DFT results

[r2SCAN+rVV10] C5H11NO5S (No. 2): elastic stiffness C11 = 35.7 GPa, elastic stiffness C12 = 9.1 GPa, elastic stiffness C13 = 7.7 GPa, elastic stiffness C22 = 30.6 GPa, elastic stiffness C23 = 11.7 GPa, elastic stiffness C33 = 23.1 GPa
[r2SCAN] Sr2ScAlO5 (No. 46): elastic stiffness C11 = 188 GPa, elastic stiffness C12 = 70.7 GPa, elastic stiffness C13 = 58.8 GPa, elastic stiffness C22 = 239 GPa, elastic stiffness C23 = 86.0 GPa, elastic stiffness C33 = 248 GPa
[r2SCAN+rVV10] (H3O)Br·H2O (No. 14): elastic stiffness C44 = 8.1 GPa, elastic stiffness C55 = 6.3 GPa, elastic stiffness C66 = 9.7 GPa, elastic stiffness C15 = -0.9 GPa, elastic stiffness C25 = 0.0 GPa, elastic stiffness C35 = -3.7 GPa
[r2SCAN] CrMoN2 (No. 194): elastic stiffness C11 = 529 GPa, elastic stiffness C12 = 156 GPa, elastic stiffness C13 = 117 GPa, elastic stiffness C33 = 611 GPa, elastic stiffness C44 = 122 GPa